| compound | space group | theory | result |
|---|---|---|---|
| SrB2C2 | P4/mbm | SCAN | unit cell volume (10 atoms) 118.8 Å³ |
| LiCa2Cu4FeO8 | P-4m2 | r2SCAN+U | unit cell volume 171.5 Å³; number of atoms in the cell 16 |
| marcasite-type iron diselenide | Pnnm | SevenNet-l3i5 (machine-learned potential) | unit cell volume 100.3 Å³; number of formula units Z 2; volume per atom 16.72 Å³ |
| C10H4Sb2S2 | P21/c | rVV10 | unit cell volume 499.3 Å³; number of atoms in the cell 36 |
| BaTaO3 | Pm-3m | GGA-PBEsol | unit cell volume 67.44 Å³; number of formula units Z 1 |
| FePdMg2N | P4/mmm | GGA-PBEsol | unit cell volume 64.90 Å³; number of formula units Z 1; volume per atom 12.98 Å³ |
| Ir3PdSi2 | P-4m2 | r²SCAN | unit cell volume 88.86 Å³; number of formula units Z 1; volume per atom 14.81 Å³ |
| BaCuGe | P-6m2 | DFT-LDA | unit cell volume 72.34 Å³; number of atoms in the cell 3 |